First-principles data

Formula & Space group & Case & Method & Coefficient of the T-linear term in the electronic heat capacity [mJ/(mol K²)] & experiment \\
\hline
Ru$_2$CoNi$_2$Al$_3$ & R3m, no. 160 & - & PBEsol+DMFT & 93.04 & - \\
Ni$_2$Pd$_4$AgBi & P4/mmm, no. 123 & - & PBEsol+DMFT & 76.376 & - \\
Co$_4$Ni$_3$Ga & I4/mmm, no. 139 & - & PBEsol+DMFT & 115.44 & - \\
Ca$_6$NiSb$_2$ & P$\bar{6}$2m, no. 189 & - & PBEsol+DMFT & 13.824 & - \\
FeIr$_6$Cu & P4/mmm, no. 123 & - & PBEsol+DMFT & 29.936 & - \\
Mn$_3$Co & P$\bar{6}$m2, no. 187 & - & PBEsol+DMFT & 15.884 & - \\
Zr3NbGa2C2 & P-3m1 & - & PBEsol+DMFT & 6.640 & - \\
Hf$_2$V$_2$CN$_3$ & Cmmm, no. 65 & - & PBEsol+DMFT & 17.920 & - \\
Fe4CoAl5 & P4/mmm & - & PBEsol+DMFT & 47.18 & - \\
Co$_3$Pt$_2$PdNi$_2$ & Pmmm, no. 47 & [001] axis strained uniaxially by +1.2% & PBEsol+DMFT & 213.52 & - \\
HfCo$_2$Sn & Pm$\bar{3}$m, no. 221 & - & PBEsol+DMFT & 20.856 & - \\
SrVB$_4$ & P6/mmm, no. 191 & - & PBEsol+DMFT & 5.910 & - \\
hexagonal close-packed Ni & - & shear strain of +4.5% between the [1$\bar{1}$00] and [11$\bar{2}$0] directions & PBEsol+DMFT & 28.03 & unstrained Ni (Fm-3m): Sommerfeld coefficient = 7.02 mJ/(mol K²) (low-temperature specific heat) \\
PdCo$_2$Ge$_2$ & P4/mbm, no. 127 & - & PBEsol+DMFT & 10.170 & - \\
Hf$_5$Ru & P4/mmm, no. 123 & - & PBEsol+DMFT & 13.566 & - \\
fcc Fe & Fm$\bar{3}$m, no. 225 & [110] axis strained uniaxially by -1% & PBEsol+DMFT & 23.64 & unstrained Fe (bcc, Im-3m): Sommerfeld coefficient = 5 mJ/(mol K²) \\
Co2ZnGe & P4/mmm & - & PBEsol+DMFT & 7.876 & - \\
Y$_2$PdAg & Fm$\bar{3}$m, no. 225 & lattice parameters set to Sc$_2$PdAg values & PBEsol+DMFT & 7.480 & - \\
Cu$_3$NiTe$_3$Se & R3m, no. 160 & - & PBEsol+DMFT & 10.424 & - \\
Co$_3$Ag(11$\bar{2}$0) surface & P$\bar{6}$m2, no. 187 & 3.9-Å-thick slab & PBEsol+DMFT & 196.36 & - \\
Ni$_2$AgS$_4$ & P2/m, no. 10 & - & PBEsol+DMFT & 3.990 & - \\
NiTlS & C2/m, no. 12 & - & PBEsol+DMFT & 2.379 & - \\
ZrWCoSi$_2$ & I$\bar{4}$m2, no. 119 & (110) biaxial strain, ε = +3% & PBEsol+DMFT & 28.070 & - \\
Ni$_7$Sn & P$\bar{6}$m2, no. 187 & (0001) biaxial strain, ε = -2.4% & PBEsol+DMFT & 87.84 & - \\